{"compound": "PaCrHg2O6", "space_group": "R-3", "method": "r2SCAN+U", "formation energy relative to the convex hull [meV/atom]": 75, "theoretical density [g/cm^3]": 9.93, "formation energy per atom including spin-orbit coupling [eV/atom]": -2.106}
{"compound": "Cr6CN3", "space_group": "P1", "method": "r2SCAN meta-GGA", "stiffness matrix element C45 [GPa]": 16.3, "stiffness matrix element C46 [GPa]": 2.3, "stiffness matrix element C56 [GPa]": -24.4}
{"compound": "InYPbCl6", "space_group": "P-31c", "method": "r2SCAN+rVV10", "calculated minimum direct band gap [eV]": 3.76, "calculated E_gap with SO coupling [eV]": 3.04}
{"compound": "Fe4VTa", "space_group": "F-43m", "method": "r2SCAN+SOC", "orbital moment μL of Ta for spins parallel to the a axis [μB]": -0.038, "orbital moment μL of V for spins parallel to the a axis [μB]": -0.103, "orbital moment μL of Fe for spins parallel to the a axis [μB]": 0.066}
{"compound": "BiBaNa", "space_group": "P-62m", "method": "r2SCAN+rVV10 shifted to the HSE06 gap", "ordinary refractive index at 589 nm": 4.21, "nc(589 nm)": 3.57}
{"compound": "ScB3N4", "space_group": "Cm", "method": "HSE06 hybrid DFT", "calculated band-gap energy [eV]": 2.39}
{"compound": "Al2SrO4", "space_group": "P6122", "experimental value": "Al2SrO4 (P21): refractive index 1.663 (at 589 nm, greatest principal value)", "method": "HSE06 hybrid DFT", "ε∞": 2.69, "optical refractive index": 1.64, "optical birefringence": 0.004, "reflectivity below the band gap": 0.059, "αel [Å³ per formula unit]": 8.23}
{"compound": "C16H16O6", "space_group": "P-1", "method": "r2SCAN+rVV10", "2p orbital population per C atom (occupied states)": 2.7, "normalized first moment of the occupied C 2p projected density of states about the VBM [eV]": -5.68, "1s orbital population per H atom (occupied states)": 0.7, "normalized first moment of the occupied H 1s projected density of states about the VBM [eV]": -6.03, "2p orbital population per O atom (occupied states)": 4.3, "normalized first moment of the occupied O 2p projected density of states about the VBM [eV]": -4.90}
{"compound": "TiTaN2", "space_group": "Pmma", "method": "DFT (PBEsol)", "electrical resistivity at 300 K [uOhm cm]": 20.4}
{"compound": "WTaCoO6", "space_group": "P42nm", "method": "HSE06 hybrid DFT", "calculated band-gap energy [eV]": 1.64}
{"compound": "La3UAs4", "space_group": "Pm-3m", "method": "r2SCAN meta-GGA", "calculated band-gap energy [eV]": 0.00}
{"compound": "CsSiO6I", "space_group": "P312", "method": "DFT (PBEsol)", "average volume per atom [Å³ per atom]": 15.8}
{"compound": "thortveitite-type Co2As2O7", "method": "r2SCAN+U", "2p orbital population per O atom (occupied states)": 5.1, "normalized first moment of the occupied O 2p projected density of states about the VBM [eV]": -3.35}
{"compound": "Ca8Ge7AsO24", "space_group": "P-1", "method": "r2SCANh", "theoretical density [g/cm^3]": 5.14, "energy relative to competing phases [meV/atom]": 117}
{"compound": "ZrY4Si3", "space_group": "I4/mcm", "method": "r2SCAN meta-GGA", "rigidity modulus [GPa]": 47, "Young modulus [GPa]": 118}
{"compound": "PtY4AsSe2", "space_group": "P2/m", "method": "r2SCAN meta-GGA", "average atomic basin volume of yttrium from Bader analysis [Å3]": 15.7, "average atomic basin volume of platinum from Bader analysis [Å3]": 34.8, "average atomic basin volume of arsenic from Bader analysis [Å3]": 33.3, "average atomic basin volume of selenium from Bader analysis [Å3]": 32.7}
{"compound": "GaNiTa", "space_group": "F-43m", "method": "r2SCAN meta-GGA", "static k value": 30.7}
{"compound": "Sb16Se3", "space_group": "R-3m", "method": "HSE06 hybrid DFT", "calculated band-gap energy [eV]": 0.00}
{"compound": "TmAgSe2", "space_group": "P212121", "system": "Br on Se's site, site 4a at 0.23 0.58 0.73", "method": "r2SCAN with HSE06 band edges", "remark": "4f levels left out", "trap level Et − Ev (+1/0) [eV]": 2.01, "trap depth Ec − Et (+1/0) [eV]": 0.04}
{"compound": "P42/mnm RuO2(101) on I41/a SrWO4(101)", "method": "r2SCAN+rVV10", "shortest interfacial contact distance [angstrom]": 2.32, "interface dipole Δ [eV]": 1.73}
{"compound": "CuNa2SbS3", "space_group": "P21/c", "method": "r2SCAN meta-GGA", "largest phonon frequency in the Brillouin zone [cm⁻¹]": 361, "highest zone-center longitudinal optical phonon frequency [cm⁻¹]": 361, "phonon band centre [cm⁻¹]": 166, "Debye temperature from the first moment of the phonon density of states [K]": 319, "maximum phonon gap width Δω_max [cm⁻¹]": 45, "ZPE [meV/atom]": 30.9}
{"compound": "AlRb2CsS3", "space_group": "C2/m", "method": "r2SCAN+rVV10", "n-type DOS effective mass [m0]": 0.35, "300 K effective density of conduction-band states NC [per cm³]": 5.3e+18, "energy separation to the next conduction band [eV]": 1.11, "effective mass of holes [m0]": 6.3, "hole density-of-states effective mass [m0]": 5.4, "VB effective density of states at 300 K [per cm³]": 3.2e+20}
{"compound": "SnZnLi2S4", "space_group": "I-42m", "experimental value": "SnZnLi2S4 (phase not stated): density 3.173 g/cm³ (calculated from X-ray cell)", "method": "DFT (PBEsol)", "theoretical density [g/cm^3]": 3.262, "mean nearest-neighbor separation [angstrom]": 2.359, "a-axis length [angstrom]": 5.388, "length of lattice vector c [angstrom]": 11.44, "mean bond length between the Li site and its 4 nearest neighbours [angstrom]": 2.391}
{"compound": "Bi2Sc2Ba2P", "space_group": "I4/mmm", "method": "r2SCAN+rVV10", "nearest-neighbour bond length d(Sc–P) [angstrom]": 2.50, "nearest-neighbour bond length d(Ba–P) [angstrom]": 3.08, "nearest-neighbour bond length d(Sc–Bi) [angstrom]": 3.27}